When ordered Ba₀.₅Ca₀.₅MgGe [P-3m1] is calculated with DFT (r2SCAN), the orbital-resolved DOS at E_F for Ba 5d (eV⁻¹ per Ba atom) is 0.20, the orbital-resolved DOS at E_F for Ca 3d (eV⁻¹ per Ca atom) is 0.064, the orbital-resolved DOS at E_F for Ge 4s (eV⁻¹ per Ge atom) is 0.005 and the orbital-resolved DOS at E_F for Ge 4p (eV⁻¹ per Ge atom) is 0.094. When AuMo6Se6 [C2/m] is calculated with r2SCAN+rVV10, the orbital-resolved DOS at E_F for Au 5d (eV⁻¹ per Au atom) is 0.22, the orbital-resolved DOS at E_F for Mo 4d (eV⁻¹ per Mo atom) is 0.49 and the orbital-resolved DOS at E_F for Se 4p (eV⁻¹ per Se atom) is 0.27. We ran r2SCAN+rVV10 on La₆As₃P₂Se [C2/m] and found that its orbital-resolved DOS at E_F for La 5d (eV⁻¹ per La atom) is 0.30, its orbital-resolved DOS at E_F for La 4f (eV⁻¹ per La atom) is 0.036, its orbital-resolved DOS at E_F for As 4s (eV⁻¹ per As atom) is 0.001, its orbital-resolved DOS at E_F for As 4p (eV⁻¹ per As atom) is 0.054, its orbital-resolved DOS at E_F for P 3p (eV⁻¹ per P atom) is 0.051 and its orbital-resolved DOS at E_F for Se 4p (eV⁻¹ per Se atom) is 0.033. When Al₂Mo₃V₃ [R32] is calculated with DFT (r2SCAN), the orbital-resolved DOS at E_F for V 3d (eV⁻¹ per V atom) is 1.06, the orbital-resolved DOS at E_F for Mo 4d (eV⁻¹ per Mo atom) is 0.48 and the orbital-resolved DOS at E_F for Al 3p (eV⁻¹ per Al atom) is 0.15. When CuPtTi₂ [P2₁/m] is calculated with DFT (r2SCAN), the orbital-resolved DOS at E_F for Ti 3d (eV⁻¹ per Ti atom) is 0.70, the orbital-resolved DOS at E_F for Pt 5d (eV⁻¹ per Pt atom) is 0.25 and the orbital-resolved DOS at E_F for Cu 3d (eV⁻¹ per Cu atom) is 0.11. We ran DFT (r2SCAN) on Ni3FeTe4 [P-43m] and found that its orbital-resolved DOS at E_F for Ni 3d (eV⁻¹ per Ni atom) is 0.74, its orbital-resolved DOS at E_F for Fe 3d (eV⁻¹ per Fe atom) is 0.58, its orbital-resolved DOS at E_F for Te 5s (eV⁻¹ per Te atom) is 0.010 and its orbital-resolved DOS at E_F for Te 5p (eV⁻¹ per Te atom) is 0.47. We ran DFT (r2SCAN) on Y₃CBi [P4/mbm] and found that its orbital-resolved DOS at E_F for Y 4d (eV⁻¹ per Y atom) is 0.87, its orbital-resolved DOS at E_F for C 2p (eV⁻¹ per C atom) is 0.11, its orbital-resolved DOS at E_F for Bi 6s (eV⁻¹ per Bi atom) is 0.031 and its orbital-resolved DOS at E_F for Bi 6p (eV⁻¹ per Bi atom) is 0.060. We ran DFT (r2SCAN) on PtCa₂Si₃ [P6/mmm] and found that its orbital-resolved DOS at E_F for Ca 3d (eV⁻¹ per Ca atom) is 0.19, its orbital-resolved DOS at E_F for Pt 5d (eV⁻¹ per Pt atom) is 0.14 and its orbital-resolved DOS at E_F for Si 3p (eV⁻¹ per Si atom) is 0.27. When ordered Sr₀.₅Ca₀.₅ZnGa [P-3m1] is calculated with DFT (r2SCAN), the orbital-resolved DOS at E_F for Sr 4d (eV⁻¹ per Sr atom) is 0.40, the orbital-resolved DOS at E_F for Ca 3d (eV⁻¹ per Ca atom) is 0.27, the orbital-resolved DOS at E_F for Zn 3d (eV⁻¹ per Zn atom) is 0.009, the orbital-resolved DOS at E_F for Ga 4s (eV⁻¹ per Ga atom) is 0.016 and the orbital-resolved DOS at E_F for Ga 4p (eV⁻¹ per Ga atom) is 0.42. When ordered BaMg₂In₁.₅Al₀.₅ [P-4m2] is calculated with DFT (r2SCAN), the orbital-resolved DOS at E_F for Ba 5d (eV⁻¹ per Ba atom) is 0.71, the orbital-resolved DOS at E_F for In 5s (eV⁻¹ per In atom) is 0.035, the orbital-resolved DOS at E_F for In 5p (eV⁻¹ per In atom) is 0.89 and the orbital-resolved DOS at E_F for Al 3p (eV⁻¹ per Al atom) is 0.65. We ran DFT (r2SCAN) on MnCaAs₂ [P4/nmm] and found that its orbital-resolved DOS at E_F for Ca 3d (eV⁻¹ per Ca atom) is 0.20, its orbital-resolved DOS at E_F for Mn 3d (eV⁻¹ per Mn atom) is 0.024, its orbital-resolved DOS at E_F for As 4s (eV⁻¹ per As atom) is 0.014 and its orbital-resolved DOS at E_F for As 4p (eV⁻¹ per As atom) is 0.20. We ran DFT (r2SCAN) on PtMgSc [Pnma] and found that its orbital-resolved DOS at E_F for Sc 3d (eV⁻¹ per Sc atom) is 0.74 and its orbital-resolved DOS at E_F for Pt 5d (eV⁻¹ per Pt atom) is 0.10.